DFT results

We ran r²SCAN+rVV10 on the 121Sb Mössbauer spectrum of CdSb2H4F16 (P-1) and found that its isomer shift against InSb (Sb) is 9.88 mm/s, its quadrupole coupling (Sb) is 4.30 mm/s, its field gradient Vzz (Sb) is -9.82 ×10²¹ V/m² and its field gradient's asymmetry (Sb) is 0.68.